First-principles data

We ran MACE-MPA-0 (machine-learned potential) on Cu4Sb6N12O in I-43m, no. 217 and found that its unit-cell volume (Z = 2) is 731.5 Å³ and its volume per atom is 15.90 Å³.
When Sc2Os3Si in P63/mmc is calculated with r²SCAN, the unit-cell volume is 192.2 Å³ and the number of formula units Z is 2.
When scheelite-type BaMoO4 in I41/a is calculated with r²SCAN0, the unit-cell volume (24 atoms) is 397.2 Å³.
When CuV2P3O12 in C2, no. 5 is calculated with r²SCAN+U, the unit-cell volume (72 atoms) is 859.0 Å³.
We ran GGA-PBEsol on Ba3SrPt4Te4 in C2/m and found that its unit-cell volume is 660.8 Å³, its number of formula units Z is 2 and its volume per atom is 27.54 Å³.
We ran r²SCAN on MgBeH4 in Ama2 and found that its unit-cell volume (24 atoms) is 238.8 Å³.
We ran MEAM (force field) on MnFe2Co3Ni4 in Pmm2 and found that its unit-cell volume (Z = 1) is 113.2 Å³.
We ran GGA-PBEsol on Co5Al4Pb in P4/mmm and found that its unit-cell volume (Z = 1) is 123.5 Å³ and its volume per atom is 12.35 Å³.
When hafnium germanate in P2/c, no. 13 is calculated with MACE-MPA-0 (machine-learned potential), the unit-cell volume (Z = 2) is 125.7 Å³.
We ran PET-OMat-S (machine-learned potential) on SrMnNiGa2 in C2 and found that its unit-cell volume (30 atoms) is 588.2 Å³.
When CrNaGe2S6 in C2/c, no. 15 is calculated with GGA-PBE, the unit-cell volume is 840.4 Å³ and the number of atoms in the cell is 40.
When In in Fm-3m is calculated with PBEsol+D3(BJ), the unit-cell volume is 96.17 Å³ and the number of atoms in the cell is 4.
When CuSbAsO6 in C2/c is calculated with r²SCAN, the unit-cell volume is 390.6 Å³, the number of atoms in the cell is 36 and the volume per atom is 10.85 Å³.
We ran MACE-MPA-0 (machine-learned potential) on W2VMo in Fm-3m and found that its unit-cell volume is 245.2 Å³ and its number of atoms in the cell is 16.
We ran HSE06+D3 on GaSn3I3Br2Cl4 in P-3 and found that its unit-cell volume is 898.8 Å³ and its number of formula units Z is 2.
We ran GGA-PBEsol on MgCdZn2S4 in P3m1 and found that its unit-cell volume is 170.8 Å³ and its number of atoms in the cell is 8.
We ran r²SCAN on MnCoB in Fmmm and found that its unit-cell volume is 218.6 Å³ and its number of formula units Z is 8.
When MgScInSi in Pmmm is calculated with OFR2, the unit-cell volume is 76.68 Å³, the number of atoms in the cell is 4 and the volume per atom is 19.17 Å³.
When V2CrO5 in C2/c, no. 15 is calculated with HSE06, the unit-cell volume (32 atoms) is 321.9 Å³ and the volume per atom is 10.06 Å³.
When In2Ta4O11 in R-3c is calculated with r²SCAN, the unit-cell volume (hexagonal axes, Z = 6) is 1286 Å³.
We ran SevenNet-0+D3(BJ) (machine-learned potential) on SrSbO2Cl in Cmcm, no. 63 and found that its unit-cell volume (20 atoms) is 375.3 Å³ and its volume per atom is 18.76 Å³.
We ran r²SCAN+rVV10 on silver bismuth telluride in Fd-3m, no. 227 and found that its unit-cell volume (Z = 16) is 1859 Å³.
When In2Ti6N in P-3m1, no. 164 is calculated with r²SCAN, the unit-cell volume is 146.1 Å³ and the number of atoms in the cell is 9.
When NiIr3La2 in R-3m, no. 166 is calculated with r²SCAN, the unit-cell volume (hexagonal axes, Z = 3) is 330.0 Å³.
When Co2HfPt2 in I4/mmm is calculated with GGA-PBEsol, the unit-cell volume (10 atoms) is 151.3 Å³.
When Hf3Si3N8 in Pm, no. 6 is calculated with GGA-PBEsol, the unit-cell volume (Z = 1) is 186.8 Å³.
When calcium carbide-II is calculated with GGA-PBEsol, the unit-cell volume is 187.2 Å³, the number of formula units Z is 4 and the volume per atom is 15.60 Å³.
We ran PET-MAD-S 1.6 (machine-learned potential) on AlIn2Ca3 in P4/mmm, no. 123 and found that its unit-cell volume (6 atoms) is 164.3 Å³.
When ZnAl2GeN4 in P-42m is calculated with r²SCAN, the unit-cell volume is 86.56 Å³, the number of atoms in the cell is 8 and the volume per atom is 10.82 Å³.
We ran r²SCAN+U on VGaO3 in R-3, no. 148 and found that its unit-cell volume (hexagonal axes) is 298.2 Å³, its number of atoms in the cell is 30 and its volume per atom is 9.940 Å³.
When ScZr5O9Se2F in Pmm2 is calculated with r²SCAN, the unit-cell volume (18 atoms) is 239.6 Å³.
When Ga3As2Sb in I-4m2, no. 119 is calculated with GGA-PBE, the unit-cell volume is 309.4 Å³ and the number of atoms in the cell is 12.